Simulation summary

tolbachite (copper(II) chloride) by r²SCAN+rVV10 => magnetic moment 0.00 μB/formula unit
Au$_2$Os$_3$Hf$_4$Na in P4/mmm by r2SCAN meta-GGA => magnetic moment 0.00 μB/formula unit
KLa(O2)2 in I-42d by r2SCAN meta-GGA => magnetic moment 0.00 μB/formula unit
InMg$_3$N$_3$ in P4$_2$/nmc by r2SCAN meta-GGA => magnetic moment 0.00 μB/formula unit
MgB$_2$O$_4$FH in P2$_1$/c by HSE06+D3 => magnetic moment 0.00 μB/formula unit
RuRhCo2 in P4/mmm by DFT (PBEsol) (remark: doubtful; another spin order may be lower) => magnetic moment 2.42 μB/formula unit
Cr$_4$CuCoO$_8$ in F$\bar{4}$3m by RPBE (remark: not the ground state) => magnetic moment 14.00 μB/formula unit
Fe6Ga2Al in C2/m by r2SCAN meta-GGA => magnetic moment 15.15 μB/formula unit
AlRb$_3$O$_3$ in C2/m by r2SCAN meta-GGA => magnetic moment 0.00 μB/formula unit
CrCoF$_6$ in R$\bar{3}$ by DFT (PBEsol) => magnetic moment 1.00 μB/formula unit
CdPd$_2$Gd in P6$_3$/mmc by r2SCAN meta-GGA => magnetic moment 7.26 μB/formula unit
RhZnLi$_2$F$_8$ in Cmmm by r2SCAN meta-GGA => magnetic moment 1.00 μB/formula unit
Ca$_5$Ge$_2$As$_2$ in Cmce by r²SCAN+rVV10 => magnetic moment 0.00 μB/formula unit
PdAg$_2$Br$_6$ in R$\bar{3}$ by r²SCAN+rVV10 => magnetic moment 0.00 μB/formula unit
MnZrF$_6$ (manganese hexafluorozirconate) in R$\bar{3}$ by r²SCAN+U+rVV10 => magnetic moment 0.00 μB/formula unit
UYCs$_2$Se$_4$ in P2/m by r²SCAN+rVV10 => magnetic moment 3.00 μB/formula unit
Zn$_2$Au$_4$Ca in I4/mmm by r2SCAN meta-GGA => magnetic moment 0.00 μB/formula unit
GaCuNi$_3$ in Pnma by r2SCAN meta-GGA (remark: the magnetic order is undecided) => magnetic moment 0.36 μB/formula unit
TlBiTe$_2$ (thallium bismuth telluride) in R$\bar{3}$m by r2SCAN meta-GGA => magnetic moment 0.00 μB/formula unit
Ni$_4$PdPtMn$_2$ in Pmm2 by rMS-RPBEl (remark: another spin order may be lower) => magnetic moment 10.66 μB/formula unit
CuGdBaSe$_2$S in Cmcm by r²SCAN+rVV10 => magnetic moment 0.00 μB/formula unit
W$_2$NiAgO$_8$ in C2/c by PBE+U (remark: another spin order may be lower) => magnetic moment 2.14 μB/formula unit
K$_2$FeO$_4$ (potassium ferrate) in Fd$\bar{3}$m by r²SCAN+U => magnetic moment 0.00 μB/formula unit
Au$_2$MnMg in Fm$\bar{3}$m by r2SCAN meta-GGA => magnetic moment 4.3 μB/formula unit
MnCd$_3$S$_3$Se in Amm2 by DFT (PBEsol) (remark: another spin order may be lower) => magnetic moment 5.00 μB/formula unit
Li$_2$ClF in R$\bar{3}$m by r2SCAN meta-GGA => magnetic moment 0.00 μB/formula unit
Ca2MnCl6 in R-3 by PBEsol+U+SOC (remark: another spin order may be lower) => magnetic moment 5.00 μB/formula unit
FeLiO$_6$Cl in P312 by LDA+U (remark: another spin order may be lower) => magnetic moment 2.00 μB/formula unit
MgZnC$_2$N$_4$ in I$\bar{4}$2d by r²SCAN+rVV10 => magnetic moment 0.00 μB/formula unit
hauerite (manganese disulfide) in Pa$\bar{3}$ by DFT-LDA => magnetic moment 1.00 μB/formula unit
TiCrSiN in R3m by DFT (PBEsol) (remark: another spin order may be lower) => magnetic moment 0.69 μB/formula unit
V2SiO4 in Pnma by r2SCAN meta-GGA (remark: the magnetic order is undecided) => magnetic moment 0.00 μB/formula unit